First-principles data

crystal	symmetry	theory	unit cell volume (6 atoms) [Å³]
ε-titanium dihydride	#139	PET-OMat-S (machine-learned potential)	43.12